compound & space group & theory & remark & result \\
\hline
HfZr2NbS8 & No. 25 & GGA-PBEsol & - & cell volume V 232.6 Å³; number of atoms in the cell 12 \\
LaPt & No. 63 & GGA-PBE & - & volume of the conventional unit cell (Z = 4) 204.6 Å³; volume per atom 25.58 Å³ \\
GaAl7As8 & Pmm2 & r²SCAN & - & unit cell volume 365.7 Å³; number of formula units Z 1 \\
Sr5In4Al & No. 123 & r²SCAN & - & conventional cell volume (10 atoms) 328.5 Å³ \\
thallous selenide (Tl2Se) & No. 36 & r2SCAN+rVV10 & - & volume of the unit cell 1150 Å³; number of formula units Z 12; volume per atom 31.94 Å³ \\
zirconium silicon sulfide (ZrSiS) & No. 129 & optB88-vdW & - & unit cell volume (6 atoms) 103.5 Å³; volume per atom 17.25 Å³ \\
Pb3Zn3Se5Te & No. 156 & GGA-PBEsol & - & cell volume (Z = 1) 361.0 Å³ \\
NbW7 & No. 123 & GFN1-xTB (tight binding) & - & unit cell volume (Z = 1) 133.8 Å³ \\
Na2Sb4O11 & No. 167 & GGA-PBEsol & - & unit cell volume (hexagonal axes, 102 atoms) 1224 Å³ \\
Ti2AgCu3 & No. 156 & r²SCAN & - & conventional cell volume 86.18 Å³; number of atoms in the cell 6; volume per atom 14.36 Å³ \\
HoCrTeO6 & No. 163 & r2SCAN+U & - & cell volume 218.5 Å³; number of formula units Z 2 \\
RbPSe2 & No. 44 & HSE06 & - & unit cell volume 348.3 Å³; number of formula units Z 2; volume per atom 43.54 Å³ \\
YNb3O6 & Cm & GGA-PBEsol & - & unit cell volume 252.6 Å³; number of formula units Z 2 \\
YSi2TaO8 & I-4m2 & SevenNet-0 (machine-learned potential) & - & volume of the unit cell 272.3 Å³; number of formula units Z 2; volume per atom 11.35 Å³ \\
Y3Sc2AlN6 & No. 8 & GGA-PBEsol & - & volume of the conventional unit cell (24 atoms) 295.9 Å³ \\
boron subarsenide (B6As) & - & r2SCAN+rVV10 & - & volume of the unit cell (hexagonal axes) 386.0 Å³; number of formula units Z 6 \\
delafossite LaCuO2 & R-3m & optB86b-vdW & - & unit-cell volume (hexagonal axes, 12 atoms) 216.4 Å³ \\
Ca14LaMg & No. 123 & r²SCAN & - & unit cell volume 663.8 Å³; number of formula units Z 1 \\
HgMnBr3 & No. 12 & r2SCAN+U+rVV10 & - & unit cell volume (Z = 4) 555.2 Å³ \\
Mo3ReS8 & No. 25 & GFN1-xTB (tight binding) & doubtful: it relaxed to a cell whose proportions differ from the given one's by over 8% & conventional cell volume 212.9 Å³; number of formula units Z 1 \\
TlAgS & Pnma & GGA-PBE & - & cell volume 303.8 Å³; number of formula units Z 4 \\
CdZn4Te5 & No. 156 & r²SCAN & - & conventional cell volume 597.2 Å³; number of atoms in the cell 20 \\
LiBa2TcO6 & No. 225 & r²SCAN & - & cell volume V (Z = 4) 529.6 Å³; volume per atom 13.24 Å³ \\
La2C2As4ClF & No. 6 & GGA-PBEsol & - & conventional cell volume (10 atoms) 232.8 Å³ \\
Na2LiRhH6 & No. 164 & optB88-vdW & - & unit cell volume (10 atoms) 116.6 Å³ \\
Na2CoFeO4 & No. 10 & r²SCAN & - & unit-cell volume (Z = 1) 79.44 Å³ \\
β-ferrous selenide & No. 129 & MS2 & - & unit cell volume (Z = 2) 86.16 Å³ \\
NbBe2C2 & P-3m1 & r²SCAN & - & volume of the unit cell 43.10 Å³; number of formula units Z 1 \\
barium fluoride (BaF2) & No. 194 & GGA-PBEsol & - & conventional cell volume 98.17 Å³; number of atoms in the cell 6; volume per atom 16.36 Å³ \\
Ti4CoAu3 & No. 123 & GGA-PBEsol & - & unit cell volume (8 atoms) 122.9 Å³ \\
Ce2Tc2Si2C & C2/m & r²SCAN & - & volume of the conventional unit cell (14 atoms) 257.6 Å³; volume per atom 18.40 Å³ \\
AlZr & No. 164 & HSE06 & - & unit cell volume (4 atoms) 81.86 Å³ \\